- KHgH3 (Pm-3m): hybrid DFT (HSE06) conventional cell volume (5 atoms) 68.65 Å³
- Li$_2$CuN (Pnma): r2SCAN+rVV10 volume of the conventional unit cell 167.8 Å³, number of atoms in the cell 16
- rhombohedral bismuth ferrite: DFT-PBEsol cell volume (hexagonal axes, Z = 6) 363.3 Å³
- Mg3RuSn (R-3m): r2SCAN+rVV10 cell volume (hexagonal axes) 347.2 Å³, number of atoms in the cell 15
- LaPtGe$_3$ (I4mm): hybrid DFT (HSE06) unit cell volume (Z = 2) 201.7 Å³
- ordered Sn0.5Ge0.5Sc2Te4 (C222, #21): DFT-PBE unit cell volume (28 atoms) 846.9 Å³
- antiferroelectric orthorhombic sodium niobate (Pbcm): DFT (r2SCAN) unit cell volume (40 atoms) 475.6 Å³
- Cu$_5$O$_8$ (F-43m): r2SCAN+rVV10 (remark: doubtful) unit cell volume 537.7 Å³, number of formula units Z 4
- Sr$_2$Ca$_2$MnTiGe$_2$O$_{12}$ (P1): DFT (r2SCAN) unit cell volume 437.6 Å³, number of formula units Z 2
- LiMgCdIn (F-43m): DFT (r2SCAN) cell volume 327.8 Å³, number of atoms in the cell 16
- Nb$_4$C$_3$Si MAX phase: SevenNet-0 (machine-learned potential) volume of the unit cell (Z = 2) 204.8 Å³
- NbAu$_3$ (P4/mmm): DFT-PBEsol conventional cell volume (Z = 1) 67.82 Å³